Simulation summary

KMnO4 (Pnma) was studied in DFT-r2SCAN, where its unit cell volume (24 atoms) equals 375.4 Å³.
Within PBE+D3(BJ), Ca2H2ClBr (P4mm) is found to have a cell volume V of 105.2 Å³, a number of formula units Z of 1 and a volume per atom of 17.53 Å³.
Mg8Se5S3 (I4/mmm) was studied in PET-OMAD-S+D3(BJ) (machine-learned potential), where its unit cell volume equals 589.1 Å³, its number of formula units Z equals 2 and its volume per atom equals 18.41 Å³.
Within HSE12s, ordered InP0.5Sb0.5 (C2/m) is found to have a unit cell volume (8 atoms) of 193.1 Å³.
Within r2SCAN+rVV10, PtZrMoSe6 (P3m1) is found to have a unit-cell volume of 202.8 Å³, a number of formula units Z of 1 and a volume per atom of 22.54 Å³.
ZrFeC2 (P4/nmm) was studied in DFT-r2SCAN, where its unit-cell volume equals 81.15 Å³ and its number of formula units Z equals 2.
Within DFT (LDA), NbCoNi (Cmcm) is found to have a volume of the unit cell (12 atoms) of 148.1 Å³ and a volume per atom of 12.35 Å³.
Within HSEsol, Th2Se5 (Pbcn) is found to have a conventional cell volume (28 atoms) of 664.7 Å³.